Calculated properties

Fe₄ScSb₁₂ (Im-3) by r²SCAN (remark: metallic, and in good metals electrons carry most of the heat) => bulk over shear modulus 1.42, longitudinal sound speed 4.39 km/s, transverse sound speed 2.64 km/s, mean sound speed 2.92 km/s, Debye temperature 308 K, minimum lattice thermal conductivity 0.67 W/(m K)
MgAuP (P3m1) by r²SCAN (remark: metallic, and in good metals electrons carry most of the heat) => bulk over shear modulus 3.91, longitudinal sound speed 3.80 km/s, transverse sound speed 1.66 km/s, mean sound speed 1.87 km/s, Debye temperature 205 K, minimum lattice thermal conductivity 0.54 W/(m K)
Pd₅TiSc₄ (P4/mmm) by r²SCAN (remark: metallic, and in good metals electrons carry most of the heat) => bulk over shear modulus 3.68, longitudinal sound speed 4.88 km/s, transverse sound speed 2.18 km/s, mean sound speed 2.46 km/s, Debye temperature 282 K, minimum lattice thermal conductivity 0.76 W/(m K)
InAu₂AgBa (I-4m2) by r²SCAN (remark: metallic, and in good metals electrons carry most of the heat) => bulk over shear modulus 3.82, longitudinal sound speed 2.93 km/s, transverse sound speed 1.29 km/s, mean sound speed 1.46 km/s, Debye temperature 148 K, minimum lattice thermal conductivity 0.36 W/(m K)
Cu₃SrP₂ (C2/m) by r²SCAN (remark: metallic, and in good metals electrons carry most of the heat) => bulk over shear modulus 1.43, longitudinal sound speed 4.71 km/s, transverse sound speed 2.84 km/s, mean sound speed 3.14 km/s, Debye temperature 370 K, minimum lattice thermal conductivity 0.91 W/(m K)
PdFeTa₂ (P4/mmm) by r²SCAN (remark: metallic, and in good metals electrons carry most of the heat) => bulk over shear modulus 2.94, longitudinal sound speed 4.60 km/s, transverse sound speed 2.23 km/s, mean sound speed 2.50 km/s, Debye temperature 300 K, minimum lattice thermal conductivity 0.82 W/(m K)
SnRhFeTi (F-43m) by r²SCAN (remark: metallic, and in good metals electrons carry most of the heat) => bulk over shear modulus 2.36, longitudinal sound speed 5.43 km/s, transverse sound speed 2.83 km/s, mean sound speed 3.17 km/s, Debye temperature 382 K, minimum lattice thermal conductivity 1.0 W/(m K)
HoFe2Ge2 (I4/mmm) by r²SCAN (remark: metallic, and in good metals electrons carry most of the heat) => bulk over shear modulus 2.01, longitudinal sound speed 4.76 km/s, transverse sound speed 2.60 km/s, mean sound speed 2.90 km/s, Debye temperature 339 K, minimum lattice thermal conductivity 0.86 W/(m K)
Ca₅Sb₃F (I4/mcm) by r²SCAN+rVV10 => bulk over shear modulus 1.48, longitudinal sound speed 4.61 km/s, transverse sound speed 2.74 km/s, mean sound speed 3.04 km/s, Debye temperature 300 K, minimum lattice thermal conductivity 0.62 W/(m K)
AlNi₅Sc₄ (P4/mmm) by r²SCAN (remark: metallic, and in good metals electrons carry most of the heat) => bulk over shear modulus 2.47, longitudinal sound speed 5.83 km/s, transverse sound speed 2.99 km/s, mean sound speed 3.35 km/s, Debye temperature 406 K, minimum lattice thermal conductivity 1.1 W/(m K)
PdAgTe₄ (P2/m) by r²SCAN+rVV10 (remark: metallic, and in good metals electrons carry most of the heat) => bulk over shear modulus 2.52, longitudinal sound speed 3.38 km/s, transverse sound speed 1.72 km/s, mean sound speed 1.93 km/s, Debye temperature 195 K, minimum lattice thermal conductivity 0.44 W/(m K)
Rh₄FeSc₃ (P4/mmm) by r²SCAN (remark: metallic, and in good metals electrons carry most of the heat) => bulk over shear modulus 2.33, longitudinal sound speed 5.61 km/s, transverse sound speed 2.93 km/s, mean sound speed 3.28 km/s, Debye temperature 389 K, minimum lattice thermal conductivity 1.0 W/(m K)
Ca3Au2Sb2 (C2/m) by r²SCAN+rVV10 (remark: metallic, and in good metals electrons carry most of the heat) => bulk over shear modulus 1.99, longitudinal sound speed 3.64 km/s, transverse sound speed 2.00 km/s, mean sound speed 2.22 km/s, Debye temperature 223 K, minimum lattice thermal conductivity 0.48 W/(m K)
ZnAgScY (F-43m) by r²SCAN (remark: metallic, and in good metals electrons carry most of the heat) => bulk over shear modulus 2.47, longitudinal sound speed 4.43 km/s, transverse sound speed 2.27 km/s, mean sound speed 2.54 km/s, Debye temperature 273 K, minimum lattice thermal conductivity 0.65 W/(m K)
GaZnLa₂ (P4/mmm) by r²SCAN (remark: metallic, and in good metals electrons carry most of the heat) => bulk over shear modulus 1.98, longitudinal sound speed 3.63 km/s, transverse sound speed 1.99 km/s, mean sound speed 2.22 km/s, Debye temperature 221 K, minimum lattice thermal conductivity 0.47 W/(m K)
PdCa₄N (C2/c) by r²SCAN (remark: metallic, and in good metals electrons carry most of the heat) => bulk over shear modulus 1.98, longitudinal sound speed 4.77 km/s, transverse sound speed 2.62 km/s, mean sound speed 2.92 km/s, Debye temperature 296 K, minimum lattice thermal conductivity 0.65 W/(m K)
B1 lanthanum antimonide by r²SCAN+rVV10 => bulk over shear modulus 1.70, longitudinal sound speed 4.06 km/s, transverse sound speed 2.33 km/s, mean sound speed 2.59 km/s, Debye temperature 236 K, minimum lattice thermal conductivity 0.45 W/(m K) [experiment: Debye temperature = 190 K (NaCl type, single crystal)]
GaSm₃O₆ (Cmc2₁) by r²SCAN => bulk over shear modulus 2.36, longitudinal sound speed 5.61 km/s, transverse sound speed 2.92 km/s, mean sound speed 3.27 km/s, Debye temperature 401 K, minimum lattice thermal conductivity 1.1 W/(m K)
TaFeTe₂ (P2₁/c) by r²SCAN+rVV10 (remark: metallic, and in good metals electrons carry most of the heat) => bulk over shear modulus 2.22, longitudinal sound speed 2.68 km/s, transverse sound speed 1.42 km/s, mean sound speed 1.59 km/s, Debye temperature 165 K, minimum lattice thermal conductivity 0.37 W/(m K)
AuCu₄Ho (F-43m) by r²SCAN (remark: metallic, and in good metals electrons carry most of the heat) => bulk over shear modulus 2.95, longitudinal sound speed 4.09 km/s, transverse sound speed 1.97 km/s, mean sound speed 2.22 km/s, Debye temperature 271 K, minimum lattice thermal conductivity 0.75 W/(m K)
Zn₆La₅Ba (Cmmm) by r²SCAN (remark: metallic, and in good metals electrons carry most of the heat) => bulk over shear modulus 1.77, longitudinal sound speed 3.50 km/s, transverse sound speed 1.98 km/s, mean sound speed 2.20 km/s, Debye temperature 218 K, minimum lattice thermal conductivity 0.46 W/(m K)
SnAg₂Se₂ (R-3m) by r²SCAN (remark: metallic, and in good metals electrons carry most of the heat) => bulk over shear modulus 4.18, longitudinal sound speed 3.36 km/s, transverse sound speed 1.43 km/s, mean sound speed 1.62 km/s, Debye temperature 169 K, minimum lattice thermal conductivity 0.43 W/(m K)
Mn3Ni2Pt3 (Immm) by r²SCAN (remark: metallic, and in good metals electrons carry most of the heat) => bulk over shear modulus 2.19, longitudinal sound speed 4.77 km/s, transverse sound speed 2.54 km/s, mean sound speed 2.84 km/s, Debye temperature 354 K, minimum lattice thermal conductivity 0.96 W/(m K)
AlYTe₂ (Pm) by r²SCAN+rVV10 => bulk over shear modulus 1.47, longitudinal sound speed 4.28 km/s, transverse sound speed 2.56 km/s, mean sound speed 2.83 km/s, Debye temperature 283 K, minimum lattice thermal conductivity 0.59 W/(m K)
AgMg₃La₄ (P4/mmm) by r²SCAN (remark: metallic, and in good metals electrons carry most of the heat) => bulk over shear modulus 1.95, longitudinal sound speed 3.57 km/s, transverse sound speed 1.97 km/s, mean sound speed 2.20 km/s, Debye temperature 210 K, minimum lattice thermal conductivity 0.43 W/(m K)
SnTi₄P₂S (P-6m2) by r²SCAN (remark: metallic, and in good metals electrons carry most of the heat) => bulk over shear modulus 1.75, longitudinal sound speed 6.54 km/s, transverse sound speed 3.73 km/s, mean sound speed 4.14 km/s, Debye temperature 482 K, minimum lattice thermal conductivity 1.2 W/(m K)
AlMn₃Ta₂ (P6₃/mmc) by r²SCAN (remark: metallic, and in good metals electrons carry most of the heat) => bulk over shear modulus 1.13, longitudinal sound speed 5.30 km/s, transverse sound speed 3.38 km/s, mean sound speed 3.71 km/s, Debye temperature 455 K, minimum lattice thermal conductivity 1.1 W/(m K)
Ru₂MnBa₃O₉ (P-3m1) by r²SCAN+U => bulk over shear modulus 1.88, longitudinal sound speed 6.04 km/s, transverse sound speed 3.37 km/s, mean sound speed 3.75 km/s, Debye temperature 471 K, minimum lattice thermal conductivity 1.3 W/(m K)
Li2VCl4 (Cmmm) by r²SCAN+U => bulk over shear modulus 1.56, longitudinal sound speed 4.45 km/s, transverse sound speed 2.62 km/s, mean sound speed 2.90 km/s, Debye temperature 322 K, minimum lattice thermal conductivity 0.75 W/(m K)
PdLaSb (P6₃/mmc) by r²SCAN+rVV10 (remark: metallic, and in good metals electrons carry most of the heat) => bulk over shear modulus 2.48, longitudinal sound speed 4.11 km/s, transverse sound speed 2.11 km/s, mean sound speed 2.36 km/s, Debye temperature 240 K, minimum lattice thermal conductivity 0.54 W/(m K)
Ga₅CoSc₃ (P-62m) by r²SCAN (remark: metallic, and in good metals electrons carry most of the heat) => bulk over shear modulus 1.45, longitudinal sound speed 5.78 km/s, transverse sound speed 3.47 km/s, mean sound speed 3.84 km/s, Debye temperature 447 K, minimum lattice thermal conductivity 1.1 W/(m K)
Ga₇Mg₁₂Ca₂ (P-3) by r²SCAN (remark: metallic, and in good metals electrons carry most of the heat) => bulk over shear modulus 1.70, longitudinal sound speed 5.01 km/s, transverse sound speed 2.87 km/s, mean sound speed 3.19 km/s, Debye temperature 344 K, minimum lattice thermal conductivity 0.78 W/(m K)